Computed values

[r²SCAN+rVV10] Ba5Zn3 (P4/mmm): minimum Ba–Zn interatomic distance = 3.44 Å
[r²SCAN] La₆In₅Al (Immm, orthorhombic): minimum La–Al interatomic distance = 3.35 Å, minimum La–In interatomic distance = 3.38 Å
[r²SCAN+rVV10] Ca₂Bi₂Se₅ (P-3m1, trigonal): minimum Bi–Se interatomic distance = 2.85 Å, minimum Ca–Se interatomic distance = 2.94 Å
[r²SCAN] Ca3B2N4 (Cmce): minimum B–N interatomic distance = 1.33 Å, minimum Ca–N interatomic distance = 2.34 Å
[r²SCAN] SrHfTeO6 (P-31c): minimum Te–O interatomic distance = 1.93 Å, minimum Hf–O interatomic distance = 2.09 Å, minimum Sr–O interatomic distance = 2.56 Å
[r²SCAN] BaSr4Pd (C2/m): shortest Pd–Pd bond length = 2.81 Å, minimum Sr–Pd interatomic distance = 3.04 Å, minimum Ba–Sr interatomic distance = 4.22 Å